Crystal, System, Functional, Remark, Result
amorphous Si0.4N0.4O0.2, "Cu interstitial, site average", HSE06, this method missed its lab check in oxides; a learned potential made the glass; only 2 of 6 sites gave a value, vertical level above valence band (charge +1 to +2) -0.74 eV; vertical level below conduction band (charge +1 to +2) 5.70 eV
amorphous Hf0.1667Si0.1667O0.6667, "S substituting for Hf, site average", HSE06, this method missed its lab check; a learned potential made the glass; only 1 of 6 sites gave a value, vertical level above valence band (charge 0 to +1) -0.18 eV; vertical level below conduction band (charge 0 to +1) 6.10 eV